DFT results

Compound  Space group  System  Method  Electron-phonon coupling constant λ
Nb2Ge  Fddd  -  linear response in r²SCAN  0.79
ScTiN2  C2/m  spin-orbit: if heavy  linear response in r²SCAN  0.44
ZnAl3  Pm-3m  spin-orbit: if heavy  linear response in r²SCAN  0.48